Calculated properties

MoSSe monolayer (Se side down)/Ti(11-20) was studied in r2SCAN+rVV10 with HSE06 band edges (remark: the sheet didn't stay whole; this method failed a lab check: a barrier's change between two contacts, against spectra), where its electron barrier equals 1.03 eV and its hole barrier equals 0.917 eV.